r²SCAN predicts that YTa44B90 (space group C2/m) has a conventional cell volume of 2473 Å³, a number of atoms in the cell of 270 and a volume per atom of 9.160 Å³.